Calculated properties

FeTc2B2 (No. 127) / r2SCAN / largest site-resolved magnetic moment 2.85 μB / volume magnetization μ0M 0.00 T / absolute value of the spin polarization at EF 0.00 % / energy of the lowest non-ferromagnetic order relative to the ferromagnetic state -79 meV per magnetic atom
MgHfAuIn (P4mm) / r2SCAN / unscreened free-electron (Drude) plasma energy 4.75 eV / minimum unscreened plasma energy over polarizations 4.61 eV / lowest-energy plasmon 11.83 eV / −ε′/ε″ (633 nm) 0.14 / solar absorptance αs (opaque) 39 % / luminous transmittance of a 10 nm thick film 19 %
In2Al2AsSb3 (P-4m2) / GAM / formation energy from the elements 0.2 eV per atom
TiAuIn2 (P4/mmm) / r2SCAN / mean atomic volume 19 Å³ per atom
LaScNi2Sn2 (P-3m1) / r2SCAN / ε″ (interband, 3 eV) 11 / ε″ (interband, 5 eV) 8.9
YZrSe3 (P-1) / TM / DOS near EF (about ±0.4 eV) 0.469 states/eV per atom
C26H32N10NiS2 (No. 2) / r²SCAN+rVV10 / zz component of the Ni electric-field-gradient tensor in its principal axis system -2.38 ×10²¹ V/m² / Ni-site field-gradient asymmetry parameter 0.99 / magnitude of the Ni quadrupole coupling constant 9.33 MHz / highest-frequency Ni NQR line 5.37 MHz / zz component of the S electric-field-gradient tensor in its principal axis system 21.3 ×10²¹ V/m² / S-site field-gradient asymmetry parameter 0.03
GaNbO4 (C2/m), at 600 K / r2SCAN / third- to second-order force ratio F3/F2 in percent at classical thermal displacements 18 / percentage contribution of four-phonon processes to the scattering of heat-carrying phonons 11 / percent of lattice heat conduction due to interband phonon tunneling 17
ordered PbZr0.5Ti0.5O3 (No. 107), neutral Pb vacancy (V_Pb), Pb-rich / r2SCAN / unrelaxed formation energy E_f 5.46 eV / change in total magnetic moment 0.0 μB
BeGaHfN3 (Cc) / r2SCAN / formation energy from the elements -1.1 eV per atom
barium fluoride (No. 189) / HSE06 / calculated energy band gap 8.4 eV; vs experimental value: BaF2 (Fm-3m): band gap 10.6 eV
Au2TaNb2 (No. 139) / PET-MAD-S 1.6 (machine-learned potential) / bulk elastic modulus 159 GPa
F-43m CdS(110)/P-4m2 InGaAs2(100) [zincblende (110)] heterojunction, fit 3 / r²SCAN+rVV10 with dielectric-dependent hybrid r²SCAN band edges (remark: this method missed its lab check) / hole barrier from CdS into InGaAs2 -1.79 eV / electron barrier from InGaAs2 into CdS 0.22 eV
Zr2Pd2InBi (I-42d) / r2SCAN / B/G 2.23 / longitudinal elastic wave velocity (vl) 4.57 km s⁻¹ / transverse wave speed cT 2.42 km s⁻¹ / Debye-averaged speed of sound 2.70 km s⁻¹ / Debye characteristic temperature 287 K / minimum phonon thermal conductivity 0.66 W/m·K
ordered CuIn0.5Al0.5S2 (No. 121), -3% uniaxial strain along [001] / r2SCAN / softest optical mode frequency at q = 0 (negative if unstable) 71.80 1/cm
ordered Sr0.5Ca1.5Ge (No. 26), at 300 K / r2SCAN / phonon thermal conductivity in the a direction inside one 100 nm grain 1.1 W/m·K / grain-interior phonon thermal conductivity parallel to b at 100 nm grain size 1.0 W/m·K / lattice thermal conductivity along the c axis within a single 100 nm grain 1.1 W/m·K